Calculated properties

Formula	Symmetry	Case	Theory	Remark	Result
SrAsSe3	P21/c	-	r²SCAN+rVV10	-	distance between the nearest arsenic and selenium atoms 2.30 angstrom; distance between the nearest strontium and selenium atoms 3.18 angstrom
La₂Rh₃CuSi₄	P4̄m2	-	r2SCAN meta-GGA	-	color coordinate L* 75; CIELAB red-green coordinate a* 3; b* value 11; CIE 1976 a,b chroma 11
rock-salt LuN(100) on cubic Sc₂O₃(100)	-	-	r²SCAN+rVV10	-	interface separation energy 1.37 J/m²; shortest nearest-neighbor distance across the interface 2.09 angstrom; dipole-induced potential shift at the interface 0.408 eV
Cu3HfTe4	P-43m	-	r²SCAN+rVV10	-	unscreened Drude ħω_p 2.55 eV; lowest plasmon energy ħω_pl 16.10 eV; percentage of solar radiation absorbed by an opaque slab 71 %; luminous transmittance T_lum for a 10 nm thin film 69 %; mean interband ε″ (800–2500 nm) 3.7
IrAl3	P63/mmc	-	r2SCAN meta-GGA	-	real dielectric function ε1(633 nm) 12; ε″(633 nm) 9.0
CaMn₄Se₈	R3̄m	-	r2SCAN meta-GGA	-	plasma energy ħω_p 1.58 eV; root-mean-square Fermi velocity 2.08 ×10⁵ m/s; ρλ 46.5 ×10⁻¹⁶ Ω m²; lowest plasma frequency ωp 1.18 eV; highest plasma frequency ωp in any direction 1.75 eV; resistivity–mean free path product along the best axis 40.0 ×10⁻¹⁶ Ω m²
Ga2AlN2As	P3m1	on the lattice of Ga2AlN2P	r2SCAN meta-GGA	without LO-TO splitting	highest optical phonon frequency at Γ 743 cm⁻¹
FrPb(CO₃)F	P6̄m2	-	HSE06 hybrid DFT	-	calculated minimum direct band gap 5.10 eV; calculated Eg (with SOC) 4.04 eV; calculated smallest same-k valence-to-conduction gap with SOC 4.04 eV
LaWO4I	Pc	-	r²SCAN+U	-	average volume per atom 17.8 A^3/atom
La₁₂Zn₅Sn	Immm	-	r2SCAN meta-GGA	-	Fermi-level DOS including spin-orbit effects 1.01 per eV per atom
ordered Cd₀.₇₅Zn₀.₂₅Se₀.₇₅Te₀.₂₅	Pm	-	r2SCAN meta-GGA	-	average volume per atom 28.7 A^3/atom
CaSc₂TiO₆	R3	interstitial hydrogen, growth conditions giving the lowest defect formation energy	r²SCAN with HSE06 band edges	-	formation energy at the VBM for charge state +1 -2.15 eV; formation energy at the VBM for charge state 0 1.95 eV; formation energy at the VBM for charge state -1 6.18 eV
KSb2(PO4)(SO4)2	P-1	(011) surface, ending in K over O, from the bulk band edges	HSE06 hybrid DFT	-	surface ionisation energy 6.91 eV
mullite-type Bi₂Ga₂Al₂O₉	-	-	r2SCAN meta-GGA	-	stiffness matrix element C11 173 GPa; stiffness matrix element C12 91.5 GPa; stiffness matrix element C13 60.8 GPa; stiffness matrix element C22 191 GPa; stiffness matrix element C23 71.8 GPa; stiffness matrix element C33 242 GPa
PdRhIrO6	P-31c	-	r2SCAN meta-GGA	-	electric field gradient Vzz at Rh 0.33 ×10²¹ V/m²; electric field gradient asymmetry η at the rhodium nucleus 0.00; electric field gradient Vzz at O -9.99 ×10²¹ V/m²; electric field gradient asymmetry η at the oxygen nucleus 0.64; O quadrupolar coupling magnitude 6.19 MHz; highest-frequency O NQR line 1.74 MHz
Al₅PBi₂Sb₂	Imm2	-	DFT-LDA	-	mh* (harmonic average over directions) 0.142 m0
In₅BP₆	C2/m	under 15 GPa pressure	DFT (PBEsol)	-	d_max from In to its first coordination shell 2.668 angstrom; volume change -13.92 %
IrBr3	C2/m	-	r²SCAN+rVV10 and r²SCAN	-	Fröhlich coupling constant α for electrons 0.348; binding energy of the electron polaron 7.0 meV; electron polaron mass 1.1 m0; hole Fröhlich parameter αh 0.395; hole-polaron binding energy Eb 7.7 meV; effective mass of the hole polaron 1.4 m0
Ti₃Nb₃GeSi₂	P6̄2m	-	r2SCAN meta-GGA	-	Ge 4p electron count per atom (filled states) 3.1; occupied Ge 4p band center relative to the Fermi level -3.55 eV; Si 3p electron count per atom (filled states) 3.0; occupied Si 3p band center relative to the Fermi level -3.56 eV
Ta₂Nb₅Rh	I4/mmm	neutral rhodium-on-niobium antisite defect (next to 2 Nb, 2 Rh and 4 Ta), 32-atom simulation cell	r²SCAN+SOC	-	N(E) within ~0.4 eV of EF 0.798 states/eV per atom
HfVW₂	F4̄3m	-	WC	-	calculated E_gap 0.00 eV
ordered MgTe₀.₅S₀.₅	P3m1	-	GW (G0W0@r²SCAN)	-	calculated E_gap 3.33 eV
LiNi2Ru2CuSi2	P-4m2	-	r2SCAN meta-GGA	-	calculated E_gap 0.00 eV
Ba3La3AlGa2Si3	C2	on the lattice of Ca3La3AlGa2Si3	HSEsol	-	N(E) within ~0.4 eV of EF 0.434 states/eV per atom
Na₈Fe₂O₇	P2₁/c	-	r²SCAN+U	-	largest sphere-integrated spin magnetisation 3.71 Bohr magnetons; min E(other magnetic orders) − min E(altermagnetic orders) -1.0 meV per magnetic atom
Nb3Sb2Te5	Pn-3m	-	r²SCAN+rVV10	-	density ρ 8.05 g/cm3; E_compound − E_competing phases 10 meV/atom; energy of cohesion 4.33 eV/atom
Li2MgVF6	R3	-	r²SCAN+U	-	Weiss temperature θW -0.90 K
InSb₃S₆	Cmc2₁	-	an independent-particle absorption spectrum (r²SCAN+rVV10, shifted to HSE06's gap)	-	calculated absorption onset relative to the band gap 0.04 eV; birefringence value (Δn) at λ = 589 nm 0.398; 589 nm refractive index 3.66
wurtzite-stannite Cu₂CdSiS₄	-	-	r2SCAN meta-GGA	-	bulk modulus B 80 GPa
Li3NbO4	P2/c	holes	HSE06+SOC	-	Seebeck coefficient S at T = 300 K and doping concentration 1e+18 cm⁻³ 719 μV/K; Seebeck coefficient S at T = 300 K and doping concentration 1e+19 cm⁻³ 521 μV/K; Seebeck coefficient S at T = 300 K and doping concentration 1e+20 cm⁻³ 323 μV/K; Seebeck coefficient S at T = 300 K and doping concentration 1e+21 cm⁻³ 133 μV/K
(112̄0)-oriented AuRuF₆ surface	R3̄	F termination above F, from the bulk band edges	HSE06 hybrid DFT	-	surface ionisation energy 7.70 eV
SrMgAuSn2	I-4m2	-	r2SCAN meta-GGA	-	real dielectric function ε1(633 nm) 2.1; ε″(633 nm) 16